With r2SCAN, we obtain for orthorhombic Ti4VIr5 [Pmmm, no. 47] a logarithmic volume derivative of the magnetic moment of 3.18 and a bulk modulus B of 248 GPa.
With r2SCAN, we obtain for tetragonal Ba9Sr2Ca [P4/mmm, no. 123] a logarithmic volume derivative of the magnetic moment of 0.12 and a bulk modulus B of 9.7 GPa.
With r2SCAN, we obtain for La2YSi2 [P4/mbm] a logarithmic volume derivative of the magnetic moment of 1.45 and a bulk modulus B of 67.3 GPa.
With r2SCAN, we obtain for tetragonal La2Co3As4 [P-4m2, no. 115] a logarithmic volume derivative of the magnetic moment of 1.27 and a bulk modulus B of 103 GPa.
Calculations on orthorhombic ZnMnSnS4 [Imma, no. 74] with r2SCAN yield a logarithmic volume derivative of the magnetic moment of 0.18 and a bulk modulus B of 73.9 GPa.
Calculations on tetragonal MnNiZn2 [I4/mmm, no. 139] with r2SCAN yield a logarithmic volume derivative of the magnetic moment of 0.92 and a bulk modulus B of 113 GPa.
Calculations on orthorhombic Ba6Ag2In [Immm, no. 71] with r2SCAN yield a logarithmic volume derivative of the magnetic moment of 1.70 and a bulk modulus B of 15.3 GPa.
Calculations on Ni4RhPd4 [I4/mmm] with r2SCAN yield a logarithmic volume derivative of the magnetic moment of 0.34 and a bulk modulus B of 197 GPa.
With r2SCAN, we obtain for tetragonal MnIrPdAl [I-4m2, no. 119] a logarithmic volume derivative of the magnetic moment of 0.44 and a bulk modulus B of 195 GPa.